Calculated properties

formula  symmetry  method  E_hull [meV per atom]  cohesive energy per atom [eV per atom]  total density of states (TDOS) at EF [per eV per atom]  unrenormalized Sommerfeld coefficient γ0 [mJ/(mol K²)]  mass density [g/cm³]
Sc4Ni2Zn  R-3m  DFT (r2SCAN)  73  4.17  0.63  10.50  4.75
Zr13Ti2  P-1, No. 2  DFT (r2SCAN)  19  5.54  0.89  31.5  6.33